First-principles data

compound & space group & theory & B$_0$ [GPa] \\
\hline
In1 P2 Se6 Tl1 & P$\bar{1}$, #2 & r2SCAN+rVV10 & 22 \\
MoCoGa & F-43m & r2SCAN & 202 \\